compound & space group & theory & result \\
\hline
MoNbHf$_4$C$_6$ & C2/m, No. 12 & r2SCAN+rVV10+SOC & volume of the unit cell (Z = 2) 282.3 Å³ \\
ZnScO2 & P3m1 & r2SCAN & volume of the unit cell (Z = 20) 1002 Å³ \\
Zr$_2$HfS$_6$ & P$\bar{3}$1m, No. 162 & SCAN+rVV10 & volume of the unit cell (9 atoms) 204.8 Å³; volume per atom 22.76 Å³ \\
BiZnBa$_2$Sb & Ima2, No. 46 & PBE & volume of the unit cell 755.9 Å³; number of formula units Z 4 \\
ZrIr3Pt2Al2 & P4/mmm & r2SCAN & volume of the unit cell (16 atoms) 236.2 Å³ \\
SnScBa$_2$O$_6$ & P4/mmm, No. 123 & SevenNet-l3i5 (machine-learned potential) & volume of the unit cell (Z = 1) 148.4 Å³ \\
MnFeCo2 & Fm-3m & r2SCAN & volume of the unit cell (Z = 4) 184.0 Å³ \\
PtCo & P4/nmm, No. 129 & r2SCAN & volume of the unit cell 52.80 Å³; number of formula units Z 2 \\